Crystal & Symmetry & Functional & Band-edge frequency ratio f_upper/f_lower of the first phononic bandgap calculated with r2SCAN (1 if no gap exists) & Zero-point energy (r2SCAN) [meV per atom] & vib. entropy (298 K, r2SCAN) [J/(mol K)] \\
\hline
Sc3TiCo4 & Im-3m, no. 229 & r2SCAN, harmonic & 1 & 36.7 & 227.2 \\
C15 YAl2 & - & r2SCAN, harmonic & 1.07 & 38.9 & 82.2 \\
Li5Al4 & P-3m1, no. 164 & r2SCAN, harmonic & 1 & 50.4 & 197.1 \\
Hg4TeS3 & Pmn21, no. 31 & r2SCAN+rVV10, harmonic & 1.27 & 24.0 & 384.8 \\